Computed values

r²SCAN shifted to the HSE06 gap predicts that B2BaO6Si in R-3 has a photon energy at which the direct absorption coefficient reaches 1 μm⁻¹ of 7.23 eV, a theoretical onset–gap separation (E_onset − E_gap) of 0.55 eV, a photon energy at which the direct absorption coefficient reaches 10 μm⁻¹ of 7.80 eV, an α_dir(589 nm) of 0.00 per μm and an ideal solar cell efficiency for a 0.5 μm thick absorber with direct absorption only of 0.0 %. r²SCAN+rVV10 shifted to the HSE06 gap predicts that Cl6Na2RbSc in C2 has a photon energy at which the direct absorption coefficient reaches 1 μm⁻¹ of 5.90 eV, a theoretical onset–gap separation (E_onset − E_gap) of 0.06 eV, a photon energy at which the direct absorption coefficient reaches 10 μm⁻¹ of 5.96 eV, an α_dir(589 nm) of 0.00 per μm and an ideal solar cell efficiency for a 0.5 μm thick absorber with direct absorption only of 0.0 %. r²SCAN+U shifted to the HSE06 gap predicts that F9Mn2NiTl3 in P-3m1 has a photon energy at which the direct absorption coefficient reaches 1 μm⁻¹ of 4.67 eV, a theoretical onset–gap separation (E_onset − E_gap) of 0.12 eV, a photon energy at which the direct absorption coefficient reaches 10 μm⁻¹ of 5.16 eV, an α_dir(589 nm) of 0.00 per μm and an ideal solar cell efficiency for a 0.5 μm thick absorber with direct absorption only of 0.0 %. r²SCAN shifted to the HSE06 gap + SOC predicts that Cl6CsPbSc in P312 has a photon energy at which the direct absorption coefficient reaches 1 μm⁻¹ of 4.79 eV, a theoretical onset–gap separation (E_onset − E_gap) of 0.00 eV, a photon energy at which the direct absorption coefficient reaches 10 μm⁻¹ of 4.79 eV, an α_dir(589 nm) of 0.00 per μm and an ideal solar cell efficiency for a 0.5 μm thick absorber with direct absorption only of 0.0 %. r²SCAN+rVV10 shifted to the HSE06 gap gives Ag3K3S8Ta2 in C2/c a photon energy at which the direct absorption coefficient reaches 1 μm⁻¹ of 3.39 eV, a theoretical onset–gap separation (E_onset − E_gap) of 0.18 eV, a photon energy at which the direct absorption coefficient reaches 10 μm⁻¹ of 3.64 eV, an α_dir(589 nm) of 0.00 per μm and an ideal solar cell efficiency for a 0.5 μm thick absorber with direct absorption only of 1.9 %. r²SCAN+rVV10 shifted to the HSE06 gap predicts that Cl9Mg2SnTl3 in P-3m1 has a photon energy at which the direct absorption coefficient reaches 1 μm⁻¹ of 4.18 eV, a theoretical onset–gap separation (E_onset − E_gap) of 0.29 eV, a photon energy at which the direct absorption coefficient reaches 10 μm⁻¹ of 4.83 eV, an α_dir(589 nm) of 0.00 per μm and an ideal solar cell efficiency for a 0.5 μm thick absorber with direct absorption only of 0.0 %. r²SCAN+rVV10 shifted to the HSE06 gap predicts that Cl3ITi in P2_1/m has a photon energy at which the direct absorption coefficient reaches 1 μm⁻¹ of 2.90 eV, a theoretical onset–gap separation (E_onset − E_gap) of 0.12 eV, an α_dir(589 nm) of 0.00 per μm and an ideal solar cell efficiency for a 0.5 μm thick absorber with direct absorption only of 5.6 %. r²SCAN shifted to the HSE06 gap gives Li4O5Te in P-1 a photon energy at which the direct absorption coefficient reaches 1 μm⁻¹ of 5.29 eV, a theoretical onset–gap separation (E_onset − E_gap) of 0.39 eV, a photon energy at which the direct absorption coefficient reaches 10 μm⁻¹ of 5.65 eV, an α_dir(589 nm) of 0.00 per μm and an ideal solar cell efficiency for a 0.5 μm thick absorber with direct absorption only of 0.0 %. r²SCAN shifted to the HSE06 gap gives zinc selenate in Pnma a photon energy at which the direct absorption coefficient reaches 1 μm⁻¹ of 5.29 eV, a theoretical onset–gap separation (E_onset − E_gap) of 0.79 eV, a photon energy at which the direct absorption coefficient reaches 10 μm⁻¹ of 5.95 eV, an α_dir(589 nm) of 0.00 per μm and an ideal solar cell efficiency for a 0.5 μm thick absorber with direct absorption only of 0.0 %. r²SCAN+rVV10 shifted to the HSE06 gap gives C12H20Cl2CuN4O12 in P-1 a photon energy at which the direct absorption coefficient reaches 1 μm⁻¹ of 4.59 eV, a theoretical onset–gap separation (E_onset − E_gap) of 0.99 eV, a photon energy at which the direct absorption coefficient reaches 10 μm⁻¹ of 5.19 eV, an α_dir(589 nm) of 0.00 per μm and an ideal solar cell efficiency for a 0.5 μm thick absorber with direct absorption only of 0.0 %. r²SCAN+rVV10 shifted to the HSE06 gap gives InPS2Se2 in P1 a photon energy at which the direct absorption coefficient reaches 1 μm⁻¹ of 3.14 eV, a theoretical onset–gap separation (E_onset − E_gap) of 0.26 eV, a photon energy at which the direct absorption coefficient reaches 10 μm⁻¹ of 3.44 eV, an α_dir(589 nm) of 0.00 per μm and an ideal solar cell efficiency for a 0.5 μm thick absorber with direct absorption only of 2.9 %. r²SCAN+rVV10 shifted to the HSE06 gap gives C9H11Br2NO2 in P-1 a photon energy at which the direct absorption coefficient reaches 1 μm⁻¹ of 4.17 eV, a theoretical onset–gap separation (E_onset − E_gap) of 0.09 eV, a photon energy at which the direct absorption coefficient reaches 10 μm⁻¹ of 5.87 eV, an α_dir(589 nm) of 0.00 per μm and an ideal solar cell efficiency for a 0.5 μm thick absorber with direct absorption only of 0.0 %. r²SCAN+rVV10 shifted to the HSE06 gap predicts that C2H16B9N in P2_1 has a photon energy at which the direct absorption coefficient reaches 1 μm⁻¹ of 4.58 eV, a theoretical onset–gap separation (E_onset − E_gap) of 0.05 eV, a photon energy at which the direct absorption coefficient reaches 10 μm⁻¹ of 4.73 eV, an α_dir(589 nm) of 0.00 per μm and an ideal solar cell efficiency for a 0.5 μm thick absorber with direct absorption only of 0.0 %. r²SCAN+rVV10 shifted to the HSE06 gap gives C15H14N2O in P-1 a photon energy at which the direct absorption coefficient reaches 1 μm⁻¹ of 5.05 eV, a theoretical onset–gap separation (E_onset − E_gap) of 0.17 eV, a photon energy at which the direct absorption coefficient reaches 10 μm⁻¹ of 5.23 eV, an α_dir(589 nm) of 0.00 per μm and an ideal solar cell efficiency for a 0.5 μm thick absorber with direct absorption only of 0.0 %. r²SCAN shifted to the HSE06 gap gives LaNp2O9Rb3 in P-3m1 a photon energy at which the direct absorption coefficient reaches 1 μm⁻¹ of 4.29 eV, a theoretical onset–gap separation (E_onset − E_gap) of 0.62 eV, a photon energy at which the direct absorption coefficient reaches 10 μm⁻¹ of 4.39 eV, an α_dir(589 nm) of 0.00 per μm and an ideal solar cell efficiency for a 0.5 μm thick absorber with direct absorption only of 0.0 %. r²SCAN shifted to the HSE06 gap predicts that O9PbUV2 in P2_1/c has a photon energy at which the direct absorption coefficient reaches 1 μm⁻¹ of 4.04 eV, a theoretical onset–gap separation (E_onset − E_gap) of 0.09 eV, a photon energy at which the direct absorption coefficient reaches 10 μm⁻¹ of 4.33 eV, an α_dir(589 nm) of 0.00 per μm and an ideal solar cell efficiency for a 0.5 μm thick absorber with direct absorption only of 0.0 %. r²SCAN+U shifted to the HSE06 gap predicts that O6P2V in C2/c has a photon energy at which the direct absorption coefficient reaches 1 μm⁻¹ of 4.71 eV, a theoretical onset–gap separation (E_onset − E_gap) of 0.55 eV, a photon energy at which the direct absorption coefficient reaches 10 μm⁻¹ of 5.67 eV, an α_dir(589 nm) of 0.00 per μm and an ideal solar cell efficiency for a 0.5 μm thick absorber with direct absorption only of 0.0 %. r²SCAN+rVV10 shifted to the HSE06 gap gives Cl4Fr3Na in Amm2 a photon energy at which the direct absorption coefficient reaches 1 μm⁻¹ of 5.67 eV, a theoretical onset–gap separation (E_onset − E_gap) of 0.05 eV, a photon energy at which the direct absorption coefficient reaches 10 μm⁻¹ of 6.93 eV, an α_dir(589 nm) of 0.00 per μm and an ideal solar cell efficiency for a 0.5 μm thick absorber with direct absorption only of 0.0 %. r²SCAN shifted to the HSE06 gap predicts that La2O6RhSc in P2_1/c has a photon energy at which the direct absorption coefficient reaches 1 μm⁻¹ of 3.85 eV, a theoretical onset–gap separation (E_onset − E_gap) of 0.25 eV, a photon energy at which the direct absorption coefficient reaches 10 μm⁻¹ of 4.35 eV, an α_dir(589 nm) of 0.00 per μm and an ideal solar cell efficiency for a 0.5 μm thick absorber with direct absorption only of 0.2 %. r²SCAN shifted to the HSE06 gap gives BaO12P4Tl2 in I-4 a photon energy at which the direct absorption coefficient reaches 1 μm⁻¹ of 5.97 eV, a theoretical onset–gap separation (E_onset − E_gap) of 0.36 eV, a photon energy at which the direct absorption coefficient reaches 10 μm⁻¹ of 6.02 eV, an α_dir(589 nm) of 0.00 per μm and an ideal solar cell efficiency for a 0.5 μm thick absorber with direct absorption only of 0.0 %. r²SCAN+rVV10 shifted to the HSE06 gap gives AgBr4NaRb2 in Imma a photon energy at which the direct absorption coefficient reaches 1 μm⁻¹ of 4.76 eV, a theoretical onset–gap separation (E_onset − E_gap) of 0.81 eV, a photon energy at which the direct absorption coefficient reaches 10 μm⁻¹ of 5.63 eV, an α_dir(589 nm) of 0.00 per μm and an ideal solar cell efficiency for a 0.5 μm thick absorber with direct absorption only of 0.0 %. r²SCAN+rVV10 shifted to the HSE06 gap gives Br3Ce2H2I in P3m1 a photon energy at which the direct absorption coefficient reaches 1 μm⁻¹ of 4.25 eV, a theoretical onset–gap separation (E_onset − E_gap) of 0.19 eV, a photon energy at which the direct absorption coefficient reaches 10 μm⁻¹ of 6.65 eV, an α_dir(589 nm) of 0.00 per μm and an ideal solar cell efficiency for a 0.5 μm thick absorber with direct absorption only of 0.0 %. r²SCAN shifted to the HSE06 gap gives F7LaSn in P2_1/c a photon energy at which the direct absorption coefficient reaches 1 μm⁻¹ of 8.02 eV, a theoretical onset–gap separation (E_onset − E_gap) of 0.18 eV, a photon energy at which the direct absorption coefficient reaches 10 μm⁻¹ of 8.70 eV, an α_dir(589 nm) of 0.00 per μm and an ideal solar cell efficiency for a 0.5 μm thick absorber with direct absorption only of 0.0 %. r²SCAN shifted to the HSE06 gap gives AsFr2LiO4 in Cmc2_1 a photon energy at which the direct absorption coefficient reaches 1 μm⁻¹ of 5.90 eV, a theoretical onset–gap separation (E_onset − E_gap) of 0.70 eV, a photon energy at which the direct absorption coefficient reaches 10 μm⁻¹ of 6.63 eV, an α_dir(589 nm) of 0.00 per μm and an ideal solar cell efficiency for a 0.5 μm thick absorber with direct absorption only of 0.0 %.